First-principles data

Compound  Symmetry  Functional  Mass that the first step gives off as S [%]
Lu2Ca2S5  Amm2  r2SCAN+rVV10  3.3